DFT results

Au$_{8}$ZnAl$_{2}$ [P$\bar{1}$] by PET-OMAD-S (machine-learned potential) => shear modulus (Hill average) 21.80 GPa, Young's modulus (Hill average) 62.17 GPa, Poisson's ratio (Hill average) 0.426, longitudinal speed of sound in a polycrystal 3.313 km/s, transverse speed of sound in a polycrystal 1.190 km/s, elastic Debye temperature 157.7 K
Mg$_{3}$HgS$_{4}$ [P$\bar{4}$3m] by LDA => shear modulus (Hill average) 17.90 GPa, Young's modulus (Hill average) 49.02 GPa, elastic constant C11 75.55 GPa, elastic constant C12 56.09 GPa, elastic constant C44 26.89 GPa
RbCdP [P$\bar{6}$m2] by PET-OMat-S (machine-learned potential) => shear modulus (Hill average) 17.06 GPa, Young's modulus (Hill average) 42.28 GPa, elastic constant C11 76.32 GPa, elastic constant C12 25.36 GPa, elastic constant C13 6.33 GPa, elastic constant C33 37.07 GPa
copper(I) hexafluorophosphate [Fm$\bar{3}$m] by optB88-vdW => shear modulus (Hill average) 7.35 GPa, Young's modulus (Hill average) 20.85 GPa, elastic constant C11 66.07 GPa, elastic constant C12 31.04 GPa, elastic constant C44 3.74 GPa
Zr$_{2}$PdAuGa$_{2}$ [P3m1], ordered P3m1 structure with 25% unlike-atom pairs by PET-OMAD-S (machine-learned potential) => shear modulus (Hill average) 37.99 GPa, Young's modulus (Hill average) 102.1 GPa, highest zone-centre vibration of the computed cell 223.1 cm⁻¹, energy relative to the P-3m1 order with 25% unlike pairs 2.010 meV/atom, Poisson's ratio (Hill average) 0.343, longitudinal speed of sound in a polycrystal 3.989 km/s
BiSeCl [P63mc] by r²SCAN+D3(BJ) => shear modulus (Hill average) 13.26 GPa, Young's modulus (Hill average) 33.64 GPa, elastic constant C11 60.60 GPa, elastic constant C12 22.10 GPa, elastic constant C13 13.44 GPa, elastic constant C33 24.53 GPa
Hg$_{3}$ZnTe$_{4}$ [Pm] by PBEsol => shear modulus (Hill average) 15.14 GPa, Young's modulus (Hill average) 40.66 GPa, highest zone-centre vibration of the computed cell 171.5 cm⁻¹, Poisson's ratio (Hill average) 0.343, longitudinal speed of sound in a polycrystal 2.911 km/s, transverse speed of sound in a polycrystal 1.425 km/s
MgAlInHfO$_{6}$ [R3] by MACE-MPA-0 (machine-learned potential) => shear modulus (Hill average) 79.13 GPa, Young's modulus (Hill average) 205.2 GPa, elastic constant C11 303.7 GPa, elastic constant C12 130.3 GPa, elastic constant C13 96.97 GPa, elastic constant C33 264.6 GPa